First-principles data

At the r²SCAN level, Ba2 Mn2 O8 Sr1 (R-3m) (+0.75% biaxial strain in the (0001) plane) shows a lowest optical-branch frequency at the BZ center (negative for an imaginary mode) of -54.62 cm^-1.
At the PBEsol level, NbPt3 (I4/mmm) shows a lowest optical-branch frequency at the BZ center (negative for an imaginary mode) of 117.4 cm^-1, a phonon-limited basal-plane resistivity at 300 K of 16.13 micro-ohm cm, a phonon-limited resistivity along the c axis at 300 K of 14.43 micro-ohm cm, a total EPC strength λ of 0.304 and a conduction-electron mean free path at 300 K of 8.606 nm.
At the r²SCAN level, O6 Pa1 Rb2 W1 (Fm-3m) shows a rubidium 4p occupation number per atom of 5.9, a DOS-weighted average of E − E_F over occupied Rb 4p states of -11.53 eV, a protactinium 6d occupation number per atom of 1.7, a DOS-weighted average of E − E_F over occupied Pa 6d states of -5.79 eV, a protactinium 5f occupation number per atom of 1.5 and a DOS-weighted average of E − E_F over occupied Pa 5f states of -4.37 eV.
According to r2SCAN+rVV10 shifted to the HSE06 gap, Cs2 Hf1 S2 Se1 (Cmcm) has a static index of refraction (electronic only) of 2.12, an ion-clamped dielectric constant of 4.50, a refractive index n (λ = 589 nm) of 2.24, a Δn(λ → ∞) of 0.118, a birefringence (λ = 589 nm) of 0.199 and an Abbe number of 10.